Computed values

BaInBi intermetallic in Pnma / r2SCAN+rVV10 / unit cell volume (12 atoms): 451.7 Å³
chalcopyrite CdGeAs₂ / DFT (LDA) / volume of the unit cell: 387.5 Å³ / number of atoms in the cell: 16 / volume per atom: 24.22 Å³
iron aluminum silicide Fe₂AlSi₂ in P3̄m1 / optB86b-vdW / cell volume V: 62.18 Å³ / number of atoms in the cell: 5
Si₃Ge₅ in P4̄3m / Tersoff (force field) / cell volume: 172.8 Å³ / number of formula units Z: 1
NbReS3Te in P3m1 / PBE+D3(BJ) / volume of the conventional unit cell: 112.5 Å³ / number of formula units Z: 1 / volume per atom: 18.75 Å³
lanthanum yttrium oxide LaYO₃ in R3c / MACE-MPA-0 (machine-learned potential) / unit cell volume (hexagonal axes, 30 atoms): 483.9 Å³ / volume per atom: 16.13 Å³
lithium magnesium tungsten oxide Li₂Mg₂W₂O₉ in P3̄c1 / DFT-r2SCAN / unit cell volume (Z = 2): 320.4 Å³ / volume per atom: 10.68 Å³
Cu₂(NO₃)₄·5H₂O in C2/c / r2SCAN+U+rVV10 / cell volume (132 atoms): 1201 Å³
lutetium vanadium oxide Lu₂VO₅ in P2₁/m / r2SCAN+U / unit cell volume: 201.1 Å³ / number of atoms in the cell: 16
Gd₂CF₂ in P3̄m1 / DFT-r2SCAN / cell volume (5 atoms): 77.25 Å³
AlInPAs in R3m / PBE+D3 / unit cell volume (hexagonal axes): 292.8 Å³ / number of formula units Z: 3
Ti₆PtCd intermetallic in Pm3̄ / DFT-r2SCAN / unit cell volume: 132.8 Å³ / number of formula units Z: 1
Y₂CS in P6₃/mmc / DFT-r2SCAN / unit cell volume (Z = 2): 153.8 Å³
Ag₂RbCsBrCl₃ in Cm / MS1 / unit-cell volume: 539.7 Å³ / number of formula units Z: 2
beta-GaCo / PET-OMAD-S (machine-learned potential) / volume of the unit cell: 22.91 Å³ / number of atoms in the cell: 2
Co₃Ti₃SiGe₂ in P6̄ / DFT-PBE / unit cell volume: 121.9 Å³ / number of formula units Z: 1 / volume per atom: 13.54 Å³